First-principles data

formula, symmetry, system, lab value, functional, remark, result
InLa4Pd, "C2/c, No. 15", -, -, DFT-r2SCAN, -, field gradient Vzz (Pd) 16.5 ×10²¹ V/m²; field gradient's asymmetry (Pd) 0.27; quadrupole coupling size (Pd) 264 MHz; highest NQR line (Pd) 78.1 MHz; field gradient Vzz (In) -5.57 ×10²¹ V/m²; field gradient's asymmetry (In) 0.72
A15 Cr3Ru, "Pm-3n, No. 223", -, "band gap 0 eV (Cr3Si type, a metal, no gap)", OFR2, -, calculated band gap 0.00 eV
nickel(II) formate dihydrate (C2H6NiO6), "P21/c, No. 14", -, -, r2SCAN+U+rVV10, -, elastic constant (C46) -3.2 GPa
Cr2GaO8Rb, "C2/m, No. 12", H_i, -, DFT-HSE06, -, transition level above valence band (+1/0) 1.86 eV; transition level below conduction band (+1/0) 1.91 eV; transition level above valence band (0/-1) 3.11 eV; transition level below conduction band (0/-1) 0.65 eV
MoO4P, "Cmcm, No. 63", -, -, r2SCAN+U shifted to the HSE06 gap, -, refractive index at 589 nm (along a) 1.88; refractive index at 589 nm (along b) 1.92; refractive index at 589 nm (along c) 1.96
scandium(III) selenite (Sc2(SeO3)3), "P63/m, No. 176", -, -, "G₀W₀@r2SCAN, before the exciton", -, "calculated band gap by G0W0, before the exciton 7.11 eV"
La4MgO12Ti3, "P-1, No. 2", -, -, r2SCAN+U, -, mean Bader charge (La) 2.13 e; mean Bader charge (Mg) 1.75 e; mean Bader charge (Ti) 2.15 e; mean Bader charge (O) -1.39 e
Sr(SCN)2, C2/c, "F on S's site, in equilibrium with the phases into which the crystal would decompose", -, r2SCAN with HSE06 band edges, -, formation energy with Fermi level in mid gap 1.69 eV
Mg3Co2In7, C2/c, -, -, DFT-r2SCAN, -, magnetic moment 0.10 μB/atom
NdNiRu, Imma, -, -, DFT-r2SCAN, 4f moments left out; the magnetic order is undecided, magnetic moment 0.06 μB/atom
SrCu3Si, P4/nmm, -, -, DFT-r2SCAN, -, resistivity times mean free path along worst axis 13.9 ×10⁻¹⁶ Ω m²
AsO2Tl, "Cc, No. 9", -, -, DFT-HSE06, -, calculated band gap 3.33 eV
N2O5Zr4, "I4cm, No. 108", "+2% biaxial strain in the (110) plane, other dimensions held", -, DFT-r2SCAN, -, mean distance to the nearest neighbour 2.179 Å; shortest distance from O to its first shell of neighbours 2.159 Å; longest distance from O to its first shell of neighbours 2.341 Å
GdKNaO5Ta, "P4/nmm, No. 129", -, -, DFT-r2SCAN, -, field gradient Vzz (K) 2.17 ×10²¹ V/m²; field gradient's asymmetry (K) 0.00; quadrupole coupling size (K) 3.16 MHz; highest NQR line (K) 1.58 MHz; field gradient Vzz (Na) 0.74 ×10²¹ V/m²; field gradient's asymmetry (Na) 0.00
C6H7NS, "Pc, No. 7", -, -, r2SCAN+rVV10, -, energy above hull 145 meV/atom; cohesive energy 4.76 eV/atom; density 1.40 g/cm³
NdMgGa, P-62m, (21-31) surface, -, DFT-r2SCAN, -, surface energy 1.16 J/m2